DFT-r2SCAN gives YAl (Pm-3m) a total magnetic moment of 0.00 μB per formula unit.
r2SCAN+rVV10 gives rhombohedral CdTiO3 a total magnetic moment of 0.00 μB per formula unit.
DFT-r2SCAN predicts that CoTeSe (Pca21) has a total spin moment of 1.0 μB per formula unit.
DFT-HSE06 gives Lu2Sn2O7 (Imma) a M_tot of 0.00 μB per formula unit.
DFT-r2SCAN gives Y2CoNi3Si4 (P-4m2) (remark: other calculations of this phase find no net moment) a magnetic moment of 1.02 μB per formula unit.
DFT-r2SCAN predicts that La3HfSb5 (P63/mcm) has a net moment per formula unit of 0.00 μB.
DFT-r2SCAN gives BaYS2 (P63/mmc) a M_tot of 0.00 μB per formula unit.
DFT-PBE gives WVN2 (P4/mmm) (remark: another spin order may be lower) a magnetic moment of 0.73 μB per formula unit.
DFT-r2SCAN predicts that Sc7Pd39Sn8SiB (Imm2) has a total magnetic moment of 0.00 μB per formula unit.
r2SCAN+rVV10 predicts that GeB2Se5 (P-1) has a total magnetic moment of 0.00 μB per formula unit.
LDA+U predicts that In2MnF4 (I4/mmm) (remark: other calculations of this phase find no net moment) has a M_tot of 5.00 μB per formula unit.
DFT-PBEsol gives L10 FeNi (P4/mmm) a total spin moment of 3.14 μB/formula unit.
r2SCAN+rVV10 gives InGa2As3 (Cc) a total magnetic moment of 0.00 μB per formula unit.
LAK predicts that Cs2RbK6P3 (P-3m1) has a magnetic moment per formula unit of 0.00 μB.
DFT-r2SCAN predicts that MnFeCo2Ir2Ga2 (P-4m2) has a magnetic moment per formula unit of 9.41 μB.
revPBE+D3 gives FeSi2 (Cmce) a total spin moment of 0.00 μB/formula unit.
DFT-r2SCAN predicts that TiTa4Nb3 (Pmmm) has a total magnetic moment of 0.00 μB per formula unit.
DFT-r2SCAN predicts that Co2NiPt3Cu8 (C2) (remark: another spin order may be lower) has a net magnetic moment per f.u. of 4.35 μB.
DFT-PBEsol predicts that Mg2TiNi2 (I4mm) has a net magnetic moment per f.u. of 0.00 μB.
WC gives GdYSi4 (I-4m2) (remark: another spin order may be lower) a net magnetic moment of 6.79 μB per formula unit.
r2SCAN+rVV10 predicts that Sm2Mo2C3 (C2/m) (remark: 4f moments left out) has a magnetic moment of 0.00 μB per formula unit.
PBEsol+SOC gives PbMoF6 (I4/m) (remark: another spin order may be lower) a magnetic moment of 1.99 μB/formula unit.
r2SCAN+rVV10 predicts that NbSeBr3 (P2/c) has a total spin moment of 0.00 μB/formula unit.
DFT (LDA) gives V4Fe5Ge (P4/mmm) (remark: another spin order may be lower) a total magnetic moment of 3.33 μB per formula unit.
r2SCAN+rVV10 predicts that Ba7In3O2 (I4/mmm) has a magnetic moment of 0.00 μB per formula unit.
vdW-DF3-opt2 predicts that zircon-type YCrO4 has a magnetic moment per formula unit of 1.00 μB.
DFT-r2SCAN predicts that VNi3Pt12 (P4/mmm) has a net moment per formula unit of 0.00 μB.
r2SCAN+U predicts that NiTeO3·H2O (Ama2) has a magnetic moment of 0.00 μB/formula unit.
MVS predicts that Li2CrOF5 (Cm) (remark: another spin order may be lower) has a net moment per formula unit of 1.00 μB.
DFT-r2SCAN gives MgAs2 (I4122) a total spin moment per formula unit of 0.00 μB.
r2SCAN+rVV10 predicts that CsNb16Si4Te16 (P4/m) has a magnetic moment of 0.00 μB per formula unit.
DFT-r2SCAN gives Li2CoF5 (C2/c) a total magnetic moment of 0.00 μB per formula unit.